Formula	Space group	Case	Theory	Remark	Result
Mg₂Lu₃In	P3̄m1, no. 164	-	DFT-r2SCAN	-	electronic DOS in a window of about ±0.4 eV centered on the Fermi energy 0.683 states/eV per atom; maximum zone-centre phonon frequency ω_max of the modelled cell 233.3 1/cm
CaGeO₃ garnet	-	point defect V_Ge, at (0, 0.25, 0.62) on the 4b Wyckoff position	r²SCAN with HSE06 band edges	-	E(3−/4−) - E_VBM 3.15 eV; E_CBM - E(3−/4−) 1.43 eV
Rb2TiCl5F	I4mm	-	r²SCAN+rVV10	-	Ti NQCC (absolute value) 27.9 MHz; highest zero-field quadrupole resonance frequency of the Ti nuclei 5.98 MHz; electric field gradient Vzz at F 3.38 ×10²¹ V/m²; η of the EFG at F 0.00
Cu₂CdPbS₂Se₂	Fmm2, no. 42	-	SevenNet-l3i5 (machine-learned potential)	-	lowest q = 0 optical phonon frequency ν_opt (minus sign if imaginary) 42.06 1/cm
LiY2RuO6	C2/m	-	HLE17	-	net spin moment 0.30 Bohr magnetons per atom
FeCo₄Ga₅	P4/mmm, no. 123	-	r²SCAN+rVV10	-	electronic DOS in a window of about ±0.2 eV centered on the Fermi energy 0.508 states/eV per atom; spin polarization P close to the Fermi level 17.35 %; largest local magnetic moment (spin contribution) 2.629 μ_B
ZnGaSn₂	R3m, no. 160	-	DFT-r2SCAN	-	Zn 3d projected DOS at the Fermi level (states/eV per Zn atom) 0.009; Ga 4s projected DOS at the Fermi level (states/eV per Ga atom) 0.081; Ga 4p projected DOS at the Fermi level (states/eV per Ga atom) 0.20; Sn 5s projected DOS at the Fermi level (states/eV per Sn atom) 0.047; Sn 5p projected DOS at the Fermi level (states/eV per Sn atom) 0.32
Ca₅Ga₂Ge₅	C2/m, no. 12	-	DFT-r2SCAN	-	DOS at the Fermi level 0.32 per eV per atom
Tl2PbZrS4	C2/c	-	r²SCAN+rVV10	-	energy above the convex hull 0.0 meV per atom; E_coh per atom 4.32 eV per atom; density 6.83 g/cm³; spin-orbit-corrected formation energy per atom -0.993 eV per atom
Lu₃Si₅/β-Ga₂O₃(100) interface	-	-	r²SCAN with HSE06 band edges	this method failed its lab check	n-type Schottky barrier -0.10 eV; p-type Schottky barrier 4.29 eV
YIr₃B	Pm3̄m, no. 221	-	DFT-r2SCAN	-	N(EF) including spin-orbit coupling 0.48 per eV per atom; spin-orbit-corrected cohesive energy E_coh 6.54 eV per atom
CuAuAgIn	P4₂/mmc, no. 131	-	SevenNet-0 (machine-learned potential)	-	E_f -0.06 eV per atom
ScNiAs	F4̄3m, no. 216	-	Meep, on r²SCAN with the gap of HSE06	-	extinction ratio of the wire grid at 365 nm 39.2 dB; pass-axis transmittance of the wire grid at 365 nm 62 %
cubic RuSe₂	-	-	DFT-r2SCAN	-	strongest IR peak position 276 1/cm; intensity of the strongest IR band 769 km/mol; total IR intensity 929 km/mol; highest LO frequency of the IR-active modes 304 1/cm
Ba₂CuTeO₆	P1̄, no. 2	-	DFT-r2SCAN	-	logarithmic derivative of the magnetic moment with respect to volume 0.17; bulk modulus (K) 92.1 GPa
K₂NdP₅O₁₅	Cc, no. 9	-	DFT-r2SCAN	-	hole effective mass along the b axis 30 mₑ; hole effective mass at 2° from the a axis 41 mₑ